First-principles data

HSE06, as a correction to r2SCAN+rVV10 run on Li2HgBr4 (311) (space group Fd-3m, cubic) finished: surface ionization energy (HSE06) = 7.81 eV, HSE06 electron affinity of the most stable surface = 4.94 eV
HSE06, as a correction to r2SCAN+rVV10 run on foordite (SnNb2O6), (100)-oriented surface, against: water finished: surface ionization energy (HSE06) = 5.47 eV, surface EA (HSE06) = 3.02 eV